[LDA] Ga1 Rh1 Ru1 Zr1 (space group F-43m): cell volume V (Z = 4) = 236.3 Å³
[r2SCAN+rVV10] Ge1 S4 Tl4 (space group Cc): volume of the unit cell (Z = 4) = 982.8 Å³, volume per atom = 27.30 Å³
[PBE] Al1 Be3 Bi2 P1 (space group P-6m2): unit cell volume = 140.8 Å³, number of atoms in the cell = 7
[PBE] C3 Ge5 Si2 (space group R3m): unit cell volume (hexagonal axes) = 465.5 Å³, number of formula units Z = 3
[r2SCAN] Mg1 Rh2 (space group Fd-3m): conventional cell volume (Z = 8) = 379.3 Å³
[r2SCAN] Ag1 In1 (space group Pm): volume of the conventional unit cell = 209.5 Å³, number of atoms in the cell = 10
[r2SCAN] Ge4 Si1 Sn5 (space group R3m): unit cell volume (hexagonal axes) = 861.1 Å³, number of formula units Z = 3
[BEEF-vdW] Ba4Pt4Zn3Cd (space group Imm2): cell volume V = 671.7 Å³, number of formula units Z = 2
[r2SCAN] Fr1 S8 Sc5 (space group C2/m): cell volume (28 atoms) = 653.5 Å³
[r2SCAN+rVV10] K2 S4 Ta1 Tl1 (space group Cmc21): conventional cell volume (32 atoms) = 905.6 Å³
[r2SCAN] Hf9InSn2 (space group P4/mmm): conventional cell volume = 258.2 Å³, number of formula units Z = 1, volume per atom = 21.52 Å³
[PET-OMAD-S+D3(BJ) (machine-learned potential)] As2 S3 (space group Pnma): cell volume = 383.0 Å³, number of atoms in the cell = 20
[PBEsol] Ga2 In1 N6 Sc3 (space group P3m1): unit cell volume (Z = 1) = 160.9 Å³, volume per atom = 13.40 Å³
[PBEsol] B1 Li2 Ni2 (space group P4/mbm): unit-cell volume = 108.5 Å³, number of atoms in the cell = 10
[PBE] As4 Cs1 F13 (space group I-4): conventional cell volume (36 atoms) = 685.1 Å³
[LDA] rutile ZnF2: volume of the unit cell = 67.08 Å³, number of formula units Z = 2
[r2SCAN+D3(BJ)] Ga1 Sc1 Se6 Zn3 (space group R3m): volume of the conventional unit cell (hexagonal axes) = 766.0 Å³, number of atoms in the cell = 33
[SevenNet-l3i5 (machine-learned potential)] Ge1 O6 Si1 Sn1 (space group P2): unit cell volume = 158.6 Å³, number of formula units Z = 1, volume per atom = 17.62 Å³
[r2SCAN] Ag1 Ba1 Cu3 S3 (space group Cmcm): unit cell volume = 606.4 Å³, number of formula units Z = 4
[HSE06+D3(BJ)] C10H6Tl2F4N4 (space group C2/m): conventional cell volume (Z = 2) = 658.5 Å³
[r2SCAN] B20 MnSi (space group P213): cell volume = 94.56 Å³, number of formula units Z = 4
[r2SCAN] Ge1 In2 Mg1 N4 (space group I-42m): volume of the conventional unit cell = 217.6 Å³, number of formula units Z = 2
[r2SCAN] Ir1 La1 P2 (space group R-3m): unit cell volume (hexagonal axes) = 224.4 Å³, number of atoms in the cell = 12
[PBEsol] Cu1 Ru1 (space group Pm-3m): volume of the unit cell = 24.80 Å³, number of atoms in the cell = 2
[PBEsol] Co1 Ni1 O4 Zn1 (space group Imma): unit cell volume = 266.2 Å³, number of formula units Z = 4, volume per atom = 9.509 Å³
[MACE-MPA-0 (machine-learned potential)] Al2 Cu2 Ti1 (space group I4/mmm): unit-cell volume (10 atoms) = 140.4 Å³, volume per atom = 14.04 Å³
[HSEsol] Na1 Sc1 Te2 (space group P63/mmc): cell volume = 228.1 Å³, number of atoms in the cell = 8, volume per atom = 28.52 Å³
[r2SCAN] Ag1 In2 La3 Te8 (space group I-42d): unit-cell volume = 3885 Å³, number of atoms in the cell = 112, volume per atom = 34.69 Å³
[r2SCAN] P5 V2 (space group Pnma): volume of the unit cell (Z = 4) = 390.6 Å³
[PET-MAD-S 1.6 (machine-learned potential)] Hf1 Mo2 N4 Ti1 (space group P2/m): conventional cell volume = 83.54 Å³, number of formula units Z = 1
[r2SCAN+U] Lu2 Ni1 O4 (space group Pbam): conventional cell volume (14 atoms) = 161.8 Å³
[PET-MAD-S 1.6 (machine-learned potential)] Nb1 Pb2 (space group P6222): cell volume V (Z = 3) = 208.7 Å³